Formula	Space group	Theory	Largest Brillouin scattering figure of merit n⁷p²/ρv [10⁻⁹ m² s/kg]	Pressure derivative of the average refractive index (dn/dP) [10⁻³ per GPa]	Maximum stress-optic constant C [per TPa]	Maximum acousto-optical figure of merit n⁶p²/(ρv³) for longitudinal sound waves [10⁻¹⁵ s³/kg]
K<sub>2</sub>Na<sub>3</sub>IO<sub>6</sub>	C2/m	r2SCAN+rVV10	32.8	3.29	3.2	1.00
B1 BaTe	-	r2SCAN+rVV10	690	22.56	21.33	28.07
ScVO2(SeO3)2	P21/c	r2SCAN+rVV10	483.6	20.50	9.36	13.3
Cs<sub>2</sub>HgO<sub>2</sub>	I4/mmm	r2SCAN+rVV10	284	21.04	27.55	31.44
K<sub>3</sub>Ag<sub>3</sub>Sb<sub>2</sub>	R-3m	r2SCAN+rVV10	3433	67.54	43.99	189.09
RbTl2Cr3O12	C2/m	r2SCAN+rVV10	853	45.35	25.55	104.31